DFT results

According to vdW-DF-cx, trigermanium tetranitride (space group No. 220) has a unit cell volume of 322.1 Å³ and a number of atoms in the cell of 28.